Calculations on β-PbO2 [P4_2/mnm, tetragonal] with r2SCAN yield a total spin moment of 0.00 μB/formula unit.